Computed values

InTa3O9 (indium tantalum oxide) (No. 11), conduction electrons by HSE06 with spin–orbit coupling → thermopower at room temperature for a doping level of 1e+18 cm⁻³ -497 μV/K, thermopower at room temperature for a doping level of 1e+19 cm⁻³ -302 μV/K, thermopower at room temperature for a doping level of 1e+20 cm⁻³ -129 μV/K, thermopower at room temperature for a doping level of 1e+21 cm⁻³ -55 μV/K
LaPO4 (P21/c) by revPBE+D3 → optical dielectric constant 3.56